## Ta2NbRh3 (space group P4/mmm)
r²SCAN results
formation energy relative to the convex hull: 28 meV per atom
atomisation energy per atom: 6.93 eV per atom
DOS(EF): 0.73 per eV per atom
unrenormalised electronic heat capacity coefficient: 10.26 mJ/(mol K²)
density: 13.53 g/cc
formation enthalpy with spin-orbit coupling: -0.488 eV per atom

## Pd4Au2Zn3 (space group C2/m, No. 12)
r²SCAN results
formation energy relative to the convex hull: 60 meV per atom
atomisation energy per atom: 3.46 eV per atom
DOS(EF): 0.32 per eV per atom
unrenormalised electronic heat capacity coefficient: 6.75 mJ/(mol K²)
density: 12.57 g/cc
formation enthalpy with spin-orbit coupling: -0.390 eV per atom

## CaYAuSe3 (space group P21/m)
r²SCAN results
formation energy relative to the convex hull: 67 meV per atom
atomisation energy per atom: 4.51 eV per atom
DOS(EF): 0.009 per eV per atom
unrenormalised electronic heat capacity coefficient: 0.12 mJ/(mol K²)
density: 6.32 g/cc
formation enthalpy with spin-orbit coupling: -1.643 eV per atom

## PtSnBi3 (space group C2/m, No. 12)
r2SCAN+rVV10 results
formation energy relative to the convex hull: 153 meV per atom
atomisation energy per atom: 3.54 eV per atom
DOS(EF): 0.29 per eV per atom
unrenormalised electronic heat capacity coefficient: 3.45 mJ/(mol K²)
density: 10.93 g/cc
formation enthalpy with spin-orbit coupling: -0.048 eV per atom

## LaIrCuSi2 (space group I-4m2, No. 119)
r²SCAN results
formation energy relative to the convex hull: 91 meV per atom
atomisation energy per atom: 5.64 eV per atom
DOS(EF): 0.47 per eV per atom
unrenormalised electronic heat capacity coefficient: 5.55 mJ/(mol K²)
density: 8.59 g/cc
formation enthalpy with spin-orbit coupling: -0.781 eV per atom

## Ti3TaMo8 (space group Immm, No. 71)
r²SCAN results
formation energy relative to the convex hull: 1 meV per atom
atomisation energy per atom: 5.75 eV per atom
DOS(EF): 0.63 per eV per atom
unrenormalised electronic heat capacity coefficient: 17.9 mJ/(mol K²)
density: 9.53 g/cc
formation enthalpy with spin-orbit coupling: -0.158 eV per atom

## Y4GaGeTe2 (space group P2/m, No. 10)
r2SCAN+rVV10 results
formation energy relative to the convex hull: 84 meV per atom
atomisation energy per atom: 4.94 eV per atom
DOS(EF): 0.51 per eV per atom
unrenormalised electronic heat capacity coefficient: 9.68 mJ/(mol K²)
density: 5.71 g/cc
formation enthalpy with spin-orbit coupling: -1.251 eV per atom

## NbFe2Ni9 (space group P4/mmm, No. 123)
r²SCAN results
formation energy relative to the convex hull: 29 meV per atom
atomisation energy per atom: 4.95 eV per atom
DOS(EF): 0.48 per eV per atom
unrenormalised electronic heat capacity coefficient: 13.6 mJ/(mol K²)
density: 9.00 g/cc

## LiCrH4 (space group I41/amd)
r²SCAN results
formation energy relative to the convex hull: 34 meV per atom
atomisation energy per atom: 2.55 eV per atom
DOS(EF): 0.13 per eV per atom
unrenormalised electronic heat capacity coefficient: 1.92 mJ/(mol K²)
density: 2.55 g/cc

## TaWC (space group P3m1, No. 156)
r²SCAN results
formation energy relative to the convex hull: 98 meV per atom
atomisation energy per atom: 8.21 eV per atom
DOS(EF): 0.32 per eV per atom
unrenormalised electronic heat capacity coefficient: 2.28 mJ/(mol K²)
density: 15.93 g/cc
formation enthalpy with spin-orbit coupling: -0.354 eV per atom

## Sc2Co3Ga (space group P63/mmc, No. 194)
r²SCAN results
formation energy relative to the convex hull: 0.0 meV per atom
atomisation energy per atom: 4.59 eV per atom
DOS(EF): 0.66 per eV per atom
unrenormalised electronic heat capacity coefficient: 9.30 mJ/(mol K²)
density: 6.41 g/cc

## FeGe2 (space group P4/mmm)
r²SCAN results
formation energy relative to the convex hull: 179 meV per atom
atomisation energy per atom: 4.00 eV per atom
DOS(EF): 0.33 per eV per atom
unrenormalised electronic heat capacity coefficient: 2.37 mJ/(mol K²)
density: 7.28 g/cc
experiment: FeGe2 (tetragonal, I4/mcm): density 7.7 g/cm³

## CaCu2Zn2 (space group I4/mmm)
r²SCAN results
formation energy relative to the convex hull: 63 meV per atom
atomisation energy per atom: 2.72 eV per atom
DOS(EF): 0.44 per eV per atom
unrenormalised electronic heat capacity coefficient: 5.20 mJ/(mol K²)
density: 5.69 g/cc

## V2P5O16 (space group P2/c, No. 13)
r²SCAN results
formation energy relative to the convex hull: 0.0 meV per atom
atomisation energy per atom: 5.53 eV per atom
DOS(EF): 0.18 per eV per atom
unrenormalised electronic heat capacity coefficient: 9.7 mJ/(mol K²)
density: 2.67 g/cc

## La3Zn9Al2 (space group Immm, No. 71)
r²SCAN results
formation energy relative to the convex hull: 56 meV per atom
atomisation energy per atom: 2.67 eV per atom
DOS(EF): 0.51 per eV per atom
unrenormalised electronic heat capacity coefficient: 16.8 mJ/(mol K²)
density: 6.44 g/cc

## Y4Rh7P6 (space group Im-3m, No. 229)
r²SCAN results
formation energy relative to the convex hull: 96 meV per atom
atomisation energy per atom: 5.61 eV per atom
DOS(EF): 0.40 per eV per atom
unrenormalised electronic heat capacity coefficient: 16.1 mJ/(mol K²)
density: 7.69 g/cc

## Sc2CoAgC (space group P4/mmm, No. 123)
r²SCAN results
formation energy relative to the convex hull: 16 meV per atom
atomisation energy per atom: 5.06 eV per atom
DOS(EF): 0.35 per eV per atom
unrenormalised electronic heat capacity coefficient: 4.15 mJ/(mol K²)
density: 5.80 g/cc

## CaPd2GaSi (space group P4/nmm)
r²SCAN results
formation energy relative to the convex hull: 4 meV per atom
atomisation energy per atom: 4.35 eV per atom
DOS(EF): 0.53 per eV per atom
unrenormalised electronic heat capacity coefficient: 6.25 mJ/(mol K²)
density: 6.45 g/cc

## Tl2PbV3F12 (space group C2/m, No. 12)
r2SCAN+U results
formation energy relative to the convex hull: 7 meV per atom
DOS(EF): 0.19 per eV per atom
unrenormalised electronic heat capacity coefficient: 8.1 mJ/(mol K²)
density: 5.83 g/cc
formation enthalpy with spin-orbit coupling: -2.768 eV per atom

## YMg4Ag2 (space group Cmmm)
r²SCAN results
formation energy relative to the convex hull: 55 meV per atom
atomisation energy per atom: 2.53 eV per atom
DOS(EF): 0.48 per eV per atom
unrenormalised electronic heat capacity coefficient: 7.98 mJ/(mol K²)
density: 4.29 g/cc

## Nb4RhIr3 (space group Pmmm)
r²SCAN results
formation energy relative to the convex hull: 16 meV per atom
atomisation energy per atom: 7.12 eV per atom
DOS(EF): 0.75 per eV per atom
unrenormalised electronic heat capacity coefficient: 14.24 mJ/(mol K²)
density: 13.82 g/cc
formation enthalpy with spin-orbit coupling: -0.555 eV per atom

## Y11Mg9Co4 (space group Cmmm, No. 65)
r²SCAN results
formation energy relative to the convex hull: 19 meV per atom
atomisation energy per atom: 3.42 eV per atom
DOS(EF): 0.66 per eV per atom
unrenormalised electronic heat capacity coefficient: 37.0 mJ/(mol K²)
density: 3.99 g/cc

## Zr3NiSb7 (space group Pnma, No. 62)
r²SCAN results
formation energy relative to the convex hull: 14 meV per atom
atomisation energy per atom: 4.15 eV per atom
DOS(EF): 0.27 per eV per atom
unrenormalised electronic heat capacity coefficient: 7.0 mJ/(mol K²)
density: 7.82 g/cc
formation enthalpy with spin-orbit coupling: -0.559 eV per atom

## VMnCoGe (space group F-43m, No. 216)
r²SCAN results
formation energy relative to the convex hull: 157 meV per atom
atomisation energy per atom: 4.29 eV per atom
DOS(EF): 0.48 per eV per atom
unrenormalised electronic heat capacity coefficient: 4.48 mJ/(mol K²)
density: 8.29 g/cc